Simulation summary

Sr2MgSb2 (Cmc21) by AM05 → unit cell volume (Z = 4) 669.8 Å³
ScRuGe2 (Fm-3m) by PBE → cell volume V 257.9 Å³, number of formula units Z 4